First-principles data

r²SCAN predicts that B₄DyMo [No. 55] (at 600 K) has a frequency below which heat is carried in 100 nm grains (50%) of 105 cm-1 and a frequency below which heat is carried in 100 nm grains (90%) of 435 cm-1. r²SCAN+rVV10 gives AsCaMgSbSr [No. 36] (at 300 K) a frequency below which heat is carried in 100 nm grains (50%) of 56 cm-1 and a frequency below which heat is carried in 100 nm grains (90%) of 109 cm-1. r²SCAN+U predicts that MnO₆Sr₂Ta [No. 14] (at 300 K) has a frequency below which heat is carried in 100 nm grains (50%) of 87 cm-1 and a frequency below which heat is carried in 100 nm grains (90%) of 343 cm-1. r²SCAN gives O₆SeSrV [No. 163] (at 300 K) a frequency below which heat is carried in 100 nm grains (50%) of 74 cm-1 and a frequency below which heat is carried in 100 nm grains (90%) of 188 cm-1. r²SCAN+rVV10 predicts that AgAl₂AuTe₄ [No. 82] (at 300 K) has a frequency below which heat is carried in 100 nm grains (50%) of 36 cm-1 and a frequency below which heat is carried in 100 nm grains (90%) of 92 cm-1. r²SCAN+U predicts that Ni₂O₅Sr₃ [No. 71] (at 300 K) has a frequency below which heat is carried in 100 nm grains (50%) of 112 cm-1 and a frequency below which heat is carried in 100 nm grains (90%) of 280 cm-1. r²SCAN+U predicts that LiMn₄O₈ [No. 19] (at 600 K) has a frequency below which heat is carried in 100 nm grains (50%) of 78 cm-1 and a frequency below which heat is carried in 100 nm grains (90%) of 154 cm-1. r²SCAN gives alpha′-AlH₃ (at 300 K) a frequency below which heat is carried in 100 nm grains (50%) of 168 cm-1 and a frequency below which heat is carried in 100 nm grains (90%) of 282 cm-1. r²SCAN+U gives Ba₂Ni₃O₈ [No. 12] (at 600 K) a frequency below which heat is carried in 100 nm grains (50%) of 81 cm-1 and a frequency below which heat is carried in 100 nm grains (90%) of 315 cm-1. r²SCAN+rVV10 predicts that STe₂Y₂ [No. 72] (at 600 K) has a frequency below which heat is carried in 100 nm grains (50%) of 66 cm-1 and a frequency below which heat is carried in 100 nm grains (90%) of 249 cm-1. r²SCAN gives AgCuO₄Sc₂ [No. 187] (at 600 K) a frequency below which heat is carried in 100 nm grains (50%) of 134 cm-1 and a frequency below which heat is carried in 100 nm grains (90%) of 328 cm-1. r²SCAN+rVV10 gives RbBa4Sb3O [I4/mcm] (at 300 K) a frequency below which heat is carried in 100 nm grains (50%) of 42 cm-1 and a frequency below which heat is carried in 100 nm grains (90%) of 115 cm-1. r²SCAN predicts that Ca₂O₅W [No. 5] (at 600 K) has a frequency below which heat is carried in 100 nm grains (50%) of 67 cm-1 and a frequency below which heat is carried in 100 nm grains (90%) of 453 cm-1. r²SCAN predicts that SrCuSi4O10 [P4/ncc] (at 300 K) has a frequency below which heat is carried in 100 nm grains (90%) of 536 cm-1. r²SCAN+U predicts that FeMgO₆Sn₂ [No. 1] (at 600 K) has a frequency below which heat is carried in 100 nm grains (50%) of 80 cm-1 and a frequency below which heat is carried in 100 nm grains (90%) of 230 cm-1. r²SCAN predicts that Cu₂FeInSe₄ [No. 121] (at 300 K) has a frequency below which heat is carried in 100 nm grains (50%) of 41 cm-1 and a frequency below which heat is carried in 100 nm grains (90%) of 95 cm-1. r²SCAN predicts that zircon-type O₄SiTh (at 300 K) has a frequency below which heat is carried in 100 nm grains (50%) of 79 cm-1 and a frequency below which heat is carried in 100 nm grains (90%) of 300 cm-1. r²SCAN predicts that SrB5O7F3 [Cmc21] (at 600 K) has a frequency below which heat is carried in 100 nm grains (90%) of 728 cm-1. r²SCAN predicts that Cu2MgSiSe2S2 [Fmm2] (at 600 K) has a frequency below which heat is carried in 100 nm grains (50%) of 46 cm-1 and a frequency below which heat is carried in 100 nm grains (90%) of 145 cm-1. r²SCAN predicts that sulvanite (Cu₃S₄V) (at 300 K) has a frequency below which heat is carried in 100 nm grains (50%) of 55 cm-1 and a frequency below which heat is carried in 100 nm grains (90%) of 82 cm-1. r²SCAN+U gives Ba₂Fe₃O₈ [No. 2] (at 600 K) a frequency below which heat is carried in 100 nm grains (50%) of 59 cm-1 and a frequency below which heat is carried in 100 nm grains (90%) of 461 cm-1. r²SCAN predicts that zeta-Fe2N-type CV₂ (at 600 K) has a frequency below which heat is carried in 100 nm grains (50%) of 164 cm-1 and a frequency below which heat is carried in 100 nm grains (90%) of 269 cm-1. r²SCAN predicts that Ba₃GeO₅ [No. 130] (at 300 K) has a frequency below which heat is carried in 100 nm grains (50%) of 50 cm-1 and a frequency below which heat is carried in 100 nm grains (90%) of 317 cm-1. r²SCAN gives B₂K₂S₇ [No. 15] (at 600 K) a frequency below which heat is carried in 100 nm grains (50%) of 38 cm-1 and a frequency below which heat is carried in 100 nm grains (90%) of 180 cm-1. r²SCAN gives Be₃BrLi₄O₁₂P₃ [No. 218] (at 300 K) a frequency below which heat is carried in 100 nm grains (50%) of 119 cm-1 and a frequency below which heat is carried in 100 nm grains (90%) of 262 cm-1. r²SCAN+rVV10 predicts that Ni₂PtS₆ [No. 12] (at 600 K) has a frequency below which heat is carried in 100 nm grains (50%) of 98 cm-1 and a frequency below which heat is carried in 100 nm grains (90%) of 178 cm-1. r²SCAN predicts that LiNbO3-type O₃PbZn [No. 161] (at 600 K) has a frequency below which heat is carried in 100 nm grains (50%) of 60 cm-1 and a frequency below which heat is carried in 100 nm grains (90%) of 273 cm-1. r²SCAN gives B₂O₆SnZn [No. 148] (at 300 K) a frequency below which heat is carried in 100 nm grains (50%) of 107 cm-1 and a frequency below which heat is carried in 100 nm grains (90%) of 285 cm-1. r²SCAN predicts that O₆WY₂ [No. 136] (at 300 K) has a frequency below which heat is carried in 100 nm grains (50%) of 80 cm-1 and a frequency below which heat is carried in 100 nm grains (90%) of 217 cm-1. r²SCAN predicts that CCaO₅Te [No. 61] (at 300 K) has a frequency below which heat is carried in 100 nm grains (50%) of 50 cm-1 and a frequency below which heat is carried in 100 nm grains (90%) of 181 cm-1. r²SCAN predicts that Ca₂O₈Pt₃ [No. 12] (at 600 K) has a frequency below which heat is carried in 100 nm grains (50%) of 84 cm-1 and a frequency below which heat is carried in 100 nm grains (90%) of 198 cm-1. r²SCAN gives AlCuF₆ [No. 148] (at 600 K) a frequency below which heat is carried in 100 nm grains (50%) of 111 cm-1 and a frequency below which heat is carried in 100 nm grains (90%) of 321 cm-1.